Simulation summary

r2SCAN predicts that Se<sub>4</sub>SnZn<sub>2</sub> (I-4) has a conventional cell volume (14 atoms) of 359.0 Å³.